Computed values

tetragonal FeCoRh (I4mm) by DFT-r2SCAN -> 3d-projected local density of states at the Fermi level per eV per iron atom 0.26, 3d-projected local density of states at the Fermi level per eV per cobalt atom 0.58, 4d-projected local density of states at the Fermi level per eV per rhodium atom 0.51